{"compound": "Ti₃HfBa₄O₁₂", "space_group": "I4mm", "system": "p-type transport", "method": "r²SCAN + SOC", "highest power factor over relaxation time (300 K) [×10¹⁰ W/(m K² s)]": 13, "highest power factor over relaxation time (600 K) [×10¹⁰ W/(m K² s)]": 33, "highest power factor over relaxation time (900 K) [×10¹⁰ W/(m K² s)]": 49}
{"compound": "BaZn₂B₂O₆", "space_group": "P2₁2₁2₁", "system": "electrons in the conduction band", "method": "HSE06 + SOC", "highest power factor over relaxation time (300 K) [×10¹⁰ W/(m K² s)]": 2.9, "highest power factor over relaxation time (600 K) [×10¹⁰ W/(m K² s)]": 7.9, "highest power factor over relaxation time (900 K) [×10¹⁰ W/(m K² s)]": 14}
{"compound": "SnPtS₄", "space_group": "P2/m", "system": "electrons in the conduction band", "method": "HSE06 + SOC", "highest power factor over relaxation time (with a coefficient of at least 100 microvolt per K, 300 K) [×10¹⁰ W/(m K² s)]": 20}
{"compound": "ZnMgSrF₆", "space_group": "P3̄1c", "system": "electrons in the conduction band", "method": "r²SCAN + SOC", "highest power factor over relaxation time (300 K) [×10¹⁰ W/(m K² s)]": 3.0, "highest power factor over relaxation time (900 K) [×10¹⁰ W/(m K² s)]": 17}
{"compound": "Ca3SiO4Br2", "space_group": "P-1", "system": "electrons", "method": "r²SCAN + SOC", "highest power factor over relaxation time (300 K) [×10¹⁰ W/(m K² s)]": 2.6, "highest power factor over relaxation time (600 K) [×10¹⁰ W/(m K² s)]": 7.2, "highest power factor over relaxation time (900 K) [×10¹⁰ W/(m K² s)]": 12}
{"compound": "SnSr₄S₅", "space_group": "I4", "system": "electrons in the conduction band", "method": "r²SCAN + SOC", "highest power factor over relaxation time (with a coefficient of at least 100 microvolt per K, 300 K) [×10¹⁰ W/(m K² s)]": 11}
{"compound": "lithium monoarsenide (LiAs)", "space_group": "P2₁/c", "system": "electrons in the conduction band", "method": "r²SCAN + SOC", "remark": "The undoped crystal's own electrons and holes change the coefficient by 10 μV/K or more up to 10¹⁸ per cm³ at 600 K and up to 10¹⁹ at 900 K, and the second set's often at heavier doping and lower temperature too. Those values hang on the gap, and on giving electrons and holes the same relaxation time. r2SCAN usually makes a gap too narrow. HSE06 gives these bands a gap of 0.98 eV", "highest power factor over relaxation time (300 K) [×10¹⁰ W/(m K² s)]": 7.7, "highest power factor over relaxation time (600 K) [×10¹⁰ W/(m K² s)]": 20}
{"compound": "chalcopyrite copper aluminum selenide", "system": "p-type transport", "method": "HSE06 + SOC", "highest power factor over relaxation time (300 K) [×10¹⁰ W/(m K² s)]": 12, "highest power factor over relaxation time (600 K) [×10¹⁰ W/(m K² s)]": 39, "highest power factor over relaxation time (900 K) [×10¹⁰ W/(m K² s)]": 63}
{"compound": "Ca₄N₂S", "space_group": "Cmcm", "system": "electrons in the conduction band", "method": "HSE06 + SOC", "highest power factor over relaxation time (300 K) [×10¹⁰ W/(m K² s)]": 2.4, "highest power factor over relaxation time (600 K) [×10¹⁰ W/(m K² s)]": 6.7, "highest power factor over relaxation time (900 K) [×10¹⁰ W/(m K² s)]": 12}
{"compound": "orthorhombic sodium metatantalate", "space_group": "Pnma", "system": "p-type transport", "method": "r²SCAN + SOC", "highest power factor over relaxation time (300 K) [×10¹⁰ W/(m K² s)]": 32, "highest power factor over relaxation time (600 K) [×10¹⁰ W/(m K² s)]": 56, "highest power factor over relaxation time (900 K) [×10¹⁰ W/(m K² s)]": 67}
{"compound": "LaB2C2", "space_group": "P4/mbm", "system": "electrons", "method": "r²SCAN + SOC", "remark": "The undoped crystal's own electrons and holes change the coefficient by 10 μV/K or more up to 10²¹ per cm³ at 300 K, up to 10²¹ at 600 K and up to 10²¹ at 900 K, and the second set's often at heavier doping and lower temperature too. Those values hang on the overlap, and on giving electrons and holes the same relaxation time. r2SCAN can close a real gap", "highest power factor over relaxation time (300 K) [×10¹⁰ W/(m K² s)]": 0.64, "highest power factor over relaxation time (600 K) [×10¹⁰ W/(m K² s)]": 2.5, "highest power factor over relaxation time (900 K) [×10¹⁰ W/(m K² s)]": 5.7}
{"compound": "Cr₂CaBaO₈", "space_group": "P3̄m1", "system": "electrons in the conduction band", "method": "r²SCAN + SOC", "highest power factor over relaxation time (300 K) [×10¹⁰ W/(m K² s)]": 16, "highest power factor over relaxation time (600 K) [×10¹⁰ W/(m K² s)]": 17, "highest power factor over relaxation time (900 K) [×10¹⁰ W/(m K² s)]": 15}
{"compound": "BaAg2TiF8", "space_group": "P2/m", "system": "holes", "method": "r²SCAN + SOC", "remark": "The holes are so heavy that they may hop rather than move in bands, which the calculation assumes", "highest power factor over relaxation time (300 K) [×10¹⁰ W/(m K² s)]": 7.8, "highest power factor over relaxation time (600 K) [×10¹⁰ W/(m K² s)]": 5.4, "highest power factor over relaxation time (900 K) [×10¹⁰ W/(m K² s)]": 4.0}
{"compound": "AlGeP", "space_group": "P3m1", "system": "holes", "method": "HSE06 + SOC", "highest power factor over relaxation time (with a coefficient of at least 100 microvolt per K, 300 K) [×10¹⁰ W/(m K² s)]": 4.1, "highest power factor over relaxation time (with a coefficient of at least 100 microvolt per K, 600 K) [×10¹⁰ W/(m K² s)]": 14}
{"compound": "Cu2Ga2TeSe3", "space_group": "C2", "system": "electrons", "method": "r²SCAN + SOC", "remark": "The undoped crystal's own electrons and holes change the coefficient by 10 μV/K or more up to 10¹⁸ per cm³ at 900 K, and the second set's often at heavier doping and lower temperature too. Those values hang on the gap, and on giving electrons and holes the same relaxation time. r2SCAN usually makes a gap too narrow. HSE06 gives these bands a gap of 1.22 eV", "highest power factor over relaxation time (with a coefficient of at least 100 microvolt per K, 600 K) [×10¹⁰ W/(m K² s)]": 2.9, "highest power factor over relaxation time (with a coefficient of at least 100 microvolt per K, 900 K) [×10¹⁰ W/(m K² s)]": 6.5}
{"compound": "CuInS2", "space_group": "Pna21", "system": "holes", "method": "r²SCAN + SOC", "remark": "The undoped crystal's own electrons and holes change the coefficient by 10 μV/K or more up to 10¹⁹ per cm³ at 600 K and up to 10²⁰ at 900 K, and the second set's often at heavier doping and lower temperature too. Those values, of which some even have their sign reversed, hang on the gap, and on giving electrons and holes the same relaxation time. r2SCAN usually makes a gap too narrow. HSE06 gives these bands a gap of 1.21 eV", "highest power factor over relaxation time (with a coefficient of at least 100 microvolt per K, 300 K) [×10¹⁰ W/(m K² s)]": 10}